Calculated properties

According to r²SCAN+rVV10, Rb3Fe2S4 (Pnma) has a hole effective mass along b of 29 m_0.
At the r²SCAN level, the Mg-Ni-Pt compound Mg3NiPt2 (#65) shows a worst-axis ρ0λ of 15.4 ×10⁻¹⁶ Ω m².